DFT results

[r2SCAN+rVV10] film of hexagonal BeO(11-20) on cubic HfN(100) (remark: this method missed its lab check): static permittivity of the film along the normal = 6.70